Task: estimate the r²SCAN result for the Sc-Co compound ScCo in Pm-3m.
Answer: Raman efficiency of the strongest peak 0 ×10⁻⁹ per cm per sr and summed Raman efficiency ΣS_i (all peaks) 0 ×10⁻⁹ per cm per sr

Q: What does r²SCAN give for Fe3AlC in R-3m?
A: The Raman efficiency of the strongest peak is 0 ×10⁻⁹ per cm per sr and the summed Raman efficiency ΣS_i (all peaks) is 0 ×10⁻⁹ per cm per sr.